CoFe2Se4 in P2_1/m by r2SCAN meta-GGA (remark: the magnetic order is undecided) → net moment per formula unit 0.00 μB